Computed values

HgIn4Te3(010) surface in Pmn21, No. 31, top layer In2Te2, then Te / r²SCAN+rVV10 / E_surf 0.31 J/m2
CaNiSi2O6(010) surface in C2/c, No. 15, top layer a half-occupied layer of O, then Ca / r²SCAN+U / E_surf 1.08 J/m2
Hg2SiTe4(101) surface in I-42m, No. 121, 11.1-Å-thick slab / HISS (remark: doubtful: it includes the strain energy of another functional's geometry) / E_surf 0.14 J/m2
CrNiRh2(111) surface in P4/mmm, No. 123, NM calculation / r²SCAN / E_surf 2.22 J/m2
NbMn4P5(10-11) surface in P-6m2, No. 187 / r²SCAN (remark: perhaps lowered by a distortion) / E_surf 1.43 J/m2
Hf2ZrTiN2(010) surface in Amm2, No. 38, 3.7-Å-thick slab / DFT-LDA (remark: doubtful: it includes the strain energy of another functional's geometry) / E_surf 2.67 J/m2
Nb3AsTe3(0001) surface in P63/m, No. 176, top layer Nb3AsTe3, then Nb3AsTe3 / r²SCAN / E_surf 0.89 J/m2
LuSnSbO6(2-1-12) surface in P312, No. 149 / r²SCAN / E_surf 1.33 J/m2